DFT results

* Ba2CaC6O6N6 (space group R-3): HSE06+D3 net moment per formula unit 0.00 μB
* Ti11Zr3Bi2Sr16O48 (space group P1, #1): r²SCANh magnetic moment 0.00 μB per formula unit
* Ni2MnBiO6 (space group R3, #146): r2SCAN meta-GGA (remark: another spin order may be lower) magnetic moment 2.02 μB/formula unit
* Ti3Te (space group Pm-3m, #221): DFT (PBEsol) magnetic moment per formula unit 0.00 μB
* ZnCuIr3Li (space group P-6, #174): DFT (PBE) magnetic moment 0.00 μB/formula unit
* BeLi2O2 (space group P-3m1, #164): r2SCAN meta-GGA magnetic moment 0.00 μB per formula unit
* Dy2Eu3Si3 (space group Fmm2, #42): r2SCAN meta-GGA (remark: 4f moments left out) total magnetic moment 22.91 μB/formula unit
* ScBaCsGe2O7 (space group P-1, #2): r2SCAN meta-GGA magnetic moment per formula unit 0.00 μB
* Ni2Cr3Ge (space group I-42d, #122): DFT (PBE) total magnetic moment per formula unit 0.00 μB
* perovskite cadmium titanate (space group Pnma, #62): r2SCAN meta-GGA net moment per formula unit 0.00 μB
* Lu2HfO4S (space group Cmcm): r2SCAN meta-GGA magnetic moment per formula unit 0.00 μB
* PaCeNa2S4 (space group P2/m, #10): r2SCAN meta-GGA magnetic moment 0.00 μB per formula unit
* PtPd6Ni2 (space group C2/m, #12): r2SCAN meta-GGA total magnetic moment per formula unit 4.11 μB
* RbCsSi4O9 (space group P63, #173): r2SCAN meta-GGA total magnetic moment 0.00 μB/formula unit
* SnIn6ScNi4O16 (space group P2/m, #10): r²SCANh (remark: the magnetic order is undecided) total magnetic moment per formula unit 0.00 μB
* Zn2Pd3Mg3 (space group Immm, #71): r2SCAN meta-GGA net moment 0.00 μB/formula unit
* V2GdLaO6 (space group P4/mmm, #123): r2SCAN meta-GGA (remark: not the ground state; doubtful) net magnetic moment 10.87 μB per formula unit
* CuN2F2 (space group C2/m, #12): r²SCAN+rVV10 magnetic moment per formula unit 0.00 μB
* Hf2Sc3N (space group R-3m, #166): r2SCAN meta-GGA (remark: the magnetic order is undecided) total magnetic moment per formula unit 0.88 μB
* MnRbSbCl6 (space group P312, #149): r²SCAN+U+rVV10 M_tot 0.00 μB per formula unit
* Ni2Re2TiHf3 (space group P-4m2, #115): r2SCAN meta-GGA total spin moment 1.13 μB/formula unit
* vacancy-ordered double perovskite cesium hexachlorogermanate: HSE06 hybrid DFT magnetic moment per formula unit 0.00 μB
* AlZn2AgTe4 (space group I-42m, #121): HSEsol magnetic moment 0.00 μB/formula unit
* Mo5Sc4C9 (space group P-6m2, #187): r2SCAN meta-GGA magnetic moment 0.00 μB/formula unit